Calculated properties

DFT (PBEsol) run on SnCuZr6 (No. 200) finished: lowest zone-center optical phonon frequency (negative if imaginary) = 106.1 cm^-1, dimensionless electron–phonon coupling λel-ph = 0.254, electron mean free path at 300 K = 6.675 nm
r2SCAN with HSE06 band edges run on CaGe4O9 (C2), Ca on Ge's site, site 4c at 0.22 0.29 0.32, in the growth that favours it most (remark: further charges may be stable) finished: defect formation energy at the valence band maximum (q = +2) = 2.79 eV, defect formation energy at the valence band maximum (q = +1) = 3.92 eV, defect formation energy at the valence band maximum (q = 0) = 5.75 eV, defect formation energy at the valence band maximum (q = -1) = 7.40 eV, defect formation energy at the valence band maximum (q = -2) = 9.48 eV
r2SCAN+U+rVV10 run on Mn3CdI8 (No. 166) finished: mean Bader atomic volume of cadmium = 18.2 Å^3, mean Bader atomic volume of manganese = 13.6 Å^3, mean Bader atomic volume of iodine = 44.3 Å^3
GAM run on Co2PdSi2 (P4/mbm) finished: electronic density of states near the Fermi level (within about 0.2 eV) = 0.607 states/eV per atom
hybrid DFT (HSE06) run on Hf2ScN3 (No. 164) finished: lowest zone-center optical phonon frequency (negative if imaginary) = 109.6 cm^-1
r2SCAN+rVV10 run on C9H12N8 (P-1) finished: me* = 5.70 m0
r2SCAN+rVV10 run on Li2S (110) with an AlP (110) overlayer finished: work of separation per unit area = 1.52 J/m2, shortest interatomic distance across the interface = 2.37 Å, interface dipole (ID) = 1.73 eV
rVV10 run on C5H7N11O6 (No. 2), at 1 GPa (remark: without LO-TO splitting) finished: highest optical phonon frequency at Γ = 3401 cm^-1